DFT results

We ran r²SCAN on barium actinium iridium oxide (Ba2AcIrO6) in No. 12 and found that its magnitude of the Ir spin magnetic moment with spin-orbit coupling is 0.74 Bohr magnetons.
We ran r2SCAN+U+rVV10 on manganese indium iodide (MnIn2I8) in No. 12 and found that its magnitude of the Mn spin magnetic moment with spin-orbit coupling is 4.63 Bohr magnetons.
We ran r2SCAN+U on actinium iron oxide (AcFeO3) in No. 74 and found that its magnitude of the Fe spin magnetic moment with spin-orbit coupling is 3.92 Bohr magnetons.
When rubidium bismuth copper bromide (RbBiCuBr6) in No. 1 is calculated with r2SCAN+U+rVV10, the magnitude of the Cu spin magnetic moment with spin-orbit coupling is 0.49 Bohr magnetons.
We ran r²SCAN on lithium barium uranium sulfide (Li2Ba2US5) in No. 12 and found that its magnitude of the U spin magnetic moment with spin-orbit coupling is 1.79 Bohr magnetons.
When bismuth copper oxide (Bi2CuO4) in No. 108 is calculated with r²SCAN, the magnitude of the Cu spin magnetic moment with spin-orbit coupling is 0.59 Bohr magnetons.
When Fr2Cu2VTe4 in C222 is calculated with r2SCAN+rVV10, the magnitude of the V spin magnetic moment with spin-orbit coupling is 1.45 Bohr magnetons and the net spin magnetisation including spin-orbit coupling is 1.02 μB per formula unit.
We ran r2SCAN+U on Rb2PuF6 in P-3m1 and found that its magnitude of the Pu spin magnetic moment with spin-orbit coupling is 3.35 Bohr magnetons and its net spin magnetisation including spin-orbit coupling is 3.86 μB per formula unit.
When the Zr-Mn-Ir compound Zr2MnIr in No. 123 is calculated with r²SCAN, the magnitude of the Zr spin magnetic moment with spin-orbit coupling is 0.39 Bohr magnetons, the magnitude of the Mn spin magnetic moment with spin-orbit coupling is 3.20 Bohr magnetons, the magnitude of the Ir spin magnetic moment with spin-orbit coupling is 0.29 Bohr magnetons and the net spin magnetisation including spin-orbit coupling is 2.16 μB per formula unit.
When K2TaBr2Cl4 in No. 12 is calculated with r2SCAN+rVV10, the magnitude of the Ta spin magnetic moment with spin-orbit coupling is 0.53 Bohr magnetons.
We ran r2SCAN+rVV10 on copper platinum fluoride (CuPt2F12) in No. 2 and found that its magnitude of the Cu spin magnetic moment with spin-orbit coupling is 0.98 Bohr magnetons, its magnitude of the Pt spin magnetic moment with spin-orbit coupling is 0.21 Bohr magnetons and its net spin magnetisation including spin-orbit coupling is 2.53 μB per formula unit.
We ran r²SCAN on protactinium plutonium sulfide (PaPuS4) in No. 123 and found that its magnitude of the Pa spin magnetic moment with spin-orbit coupling is 0.18 Bohr magnetons, its magnitude of the Pu spin magnetic moment with spin-orbit coupling is 4.47 Bohr magnetons and its net spin magnetisation including spin-orbit coupling is 4.79 μB per formula unit.
When thallium chromium bromide (TlCr2Br6) in No. 162 is calculated with r2SCAN+U+rVV10, the magnitude of the Cr spin magnetic moment with spin-orbit coupling is 3.29 Bohr magnetons and the net spin magnetisation including spin-orbit coupling is 7.00 μB per formula unit.
When K3Sr2NpS6 in C2/m is calculated with r2SCAN+rVV10, the magnitude of the Np spin magnetic moment with spin-orbit coupling is 2.19 Bohr magnetons.
When Ba2NiPt in R3m is calculated with r2SCAN+rVV10, the magnitude of the Ni spin magnetic moment with spin-orbit coupling is 0.37 Bohr magnetons and the net spin magnetisation including spin-orbit coupling is 0.16 μB per formula unit.
We ran r²SCAN on U2ZrS5 in Pnma and found that its magnitude of the U spin magnetic moment with spin-orbit coupling is 2.42 Bohr magnetons and its net spin magnetisation including spin-orbit coupling is 5.73 μB per formula unit.
We ran r²SCAN on silver bismuth vanadium oxide (AgBiVO5) in No. 2 and found that its magnitude of the Ag spin magnetic moment with spin-orbit coupling is 0.41 Bohr magnetons.